Simulation summary

At the r²SCAN level, AcBeThN₃ [P2₁/m] shows a calculated energy band gap of 1.0 eV. According to HSE, In₂UMoO₈ [Cmmm] has a calculated energy band gap of 1.2 eV. At the GLLB-SC level, K₂SrSnTe₄ [I4̄2m] (uniaxial strain ε = -1.5% along [100]) shows a calculated energy band gap of 1.9 eV. According to HSE, a substitutionally disordered alloy of Hg₀.₆₃₃Ge₀.₃₆₇Te [F4̄3m] (remark: The cell didn't keep the structure that is given, since its atoms moved up to 1.7 Å from their sites and it was strained by 25%, so its values are those of a distorted form) has a calculated energy band gap of 0.8 eV. At the GGA-PBEsol level, InTaF6 [R-3m] shows a calculated energy band gap of 4.0 eV. According to HSE, Tl₂PdI₄ [P4/mmm] has a calculated energy band gap of 1.2 eV. At the r²SCAN level, SrAg₂Al₃ [P6/mmm] shows a calculated energy band gap of 0.0 eV. According to HSE, C₁₇H₁₅BrN₂O₂ [P1̄] has a calculated energy band gap of 3.8 eV.